Within HSE06, the Zn interstitial in SiN glass (atomic ratio Si:N = 42.9:57.1) (remark: this method missed its lab check in oxides; a learned potential made the glass) is found to have a standard deviation of the vertical +1 → +2 trap level above the valence band edge, taken over sites of 0.08 eV, a standard deviation of the vertical +1 → 0 trap level above the valence band edge, taken over sites of 0.18 eV and a standard deviation of the vertical 0 → +1 trap level above the valence band edge, taken over sites of 0.44 eV.
Fe incorporated on the Ga site in O-Ga glass (40 at.% Ga, balance O) was studied in HSE06 (remark: this method missed its lab check; a learned potential made the glass; often inside a band), where its standard deviation of the vertical 0 → +1 trap level above the valence band edge, taken over sites equals 0.15 eV and its standard deviation of the vertical 0 → -1 trap level above the valence band edge, taken over sites equals 0.17 eV.
The Ti interstitial in O-Ta glass (28.6 at.% Ta, balance O) was studied in HSE06 (remark: this method missed its lab check; a learned potential made the glass; only 3 of 6 sites gave a value), where its standard deviation of the vertical +1 → +2 trap level above the valence band edge, taken over sites equals 0.30 eV and its standard deviation of the vertical 0 → +1 trap level above the valence band edge, taken over sites equals 0.38 eV.
Within HSE06, holes trapped by the film itself in O-Si-N glass (36.4 at.% Si and 18.2 at.% N, balance O) (remark: this method missed its lab check in oxides; a learned potential made the glass; HSE06 spreads holes too much in silica) is found to have a standard deviation of the vertical +2 → +1 trap level above the valence band edge, taken over sites of 0.96 eV and a standard deviation of the vertical +1 → 0 trap level above the valence band edge, taken over sites of 0.27 eV.
As incorporated on the In site in O-In-Ga-Zn glass (14.3 at.% In, 14.3 at.% Ga and 14.3 at.% Zn, balance O) was studied in HSE06 (remark: this method missed its lab check; a learned potential made the glass; often inside a band), where its standard deviation of the vertical +1 → 0 trap level above the valence band edge, taken over sites equals 0.24 eV.